{"formula": "Ga7AlO12", "sg": "P-1", "case": "300 K", "xc": "DFT-r2SCAN", "upper cut-off frequency enclosing 50% of the integrated spectral thermal conductivity κ(ω) [cm⁻¹]": 71, "upper cut-off frequency enclosing 90% of the integrated spectral thermal conductivity κ(ω) [cm⁻¹]": 145}
{"formula": "AlTa2O6", "sg": "P42/mnm", "case": "(100) surface plane", "xc": "DFT-r2SCAN", "surface formation energy [J m-2]": 1.23}
{"formula": "IrPdSn2", "sg": "Pmc21", "xc": "DFT-r2SCAN", "B0 [GPa]": 114}
{"formula": "Ba2CaTe3", "sg": "P-3m1", "case": "Ba on Ca's site, in the growth that favours it most", "xc": "r2SCAN+rVV10 with HSE06 band edges", "defect formation energy at mid-gap [eV]": 0.21}
{"formula": "Ni0.492Al0.508", "sg": "Fm-3m", "case": "random alloy", "xc": "DFT-r2SCAN", "average NN distance d(Ni–Ni) [angstrom]": 2.62, "average Ni–Al nearest-neighbor distance [angstrom]": 2.53, "average NN distance d(Al–Al) [angstrom]": 2.71}
{"formula": "BeGeN2", "sg": "Pna21", "case": "(100) surface plane, film thickness 12.9 Å", "xc": "DFT-PBEsol", "surface electron affinity [eV]": 4.15}
{"formula": "Ba2ZnSnTe5", "sg": "Cmc21", "xc": "r2SCAN+rVV10", "theoretical band gap including spin-orbit coupling [eV]": 0.00}
{"formula": "BeZn2S3", "sg": "Imm2", "xc": "DFT-r2SCAN", "static εr": 8.2}
{"formula": "TiCu4Zn", "sg": "Pmmm", "xc": "DFT-r2SCAN", "average Bader charge of Ti [e]": 1.17, "average Bader charge of Cu [e]": -0.34, "average Bader charge of Zn [e]": 0.19}
{"formula": "ZnBeTe2", "sg": "I-42d", "xc": "DFT-r2SCAN", "ρ_calc [g/cc]": 5.38, "energy relative to the most stable decomposition products [meV per atom]": 7, "cohesive energy [eV per atom]": 2.96}
{"formula": "VPt", "sg": "P4/mmm", "case": "-2% (001) biaxial strain", "xc": "DFT-r2SCAN", "wavenumber of the lowest-lying optical phonon at the Brillouin zone centre (negative if imaginary) [cm⁻¹]": 177.1}
{"formula": "YMoN3", "sg": "Ama2", "xc": "DFT-PBEsol", "remark": "doubtful", "mean high-frequency relative permittivity": 8.523, "n∞ (orientational average)": 2.920}
{"formula": "GaAlB2Sb4", "sg": "Cm", "xc": "DFT-r2SCAN", "wavenumber of the lowest-lying optical phonon at the Brillouin zone centre (negative if imaginary) [cm⁻¹]": 53.84}
{"formula": "C12H10Br2N2", "sg": "P21/c", "xc": "r2SCAN+rVV10 shifted to the HSE06 gap", "index of refraction for b-polarized light (589 nm)": 1.77, "refractive index along the c axis at 589 nm": 1.96, "a-axis refractive index at 589 nm": 2.12}
{"formula": "Sc7PbB12Bi", "sg": "Pmm2", "xc": "r2SCAN+rVV10", "ρ_calc [g/cc]": 5.50, "energy relative to the most stable decomposition products [meV per atom]": 68, "cohesive energy [eV per atom]": 6.08, "density of states at the Fermi level [per eV per atom]": 0.35}
{"formula": "Ba2TlTaO6", "sg": "Fm-3m", "case": "uniaxial [001] strain of -1.6%", "xc": "DFT-PBEsol", "elastic strain energy [meV per atom]": 2.234, "stress along the uniaxial loading direction (positive for tension) [GPa]": -3.048}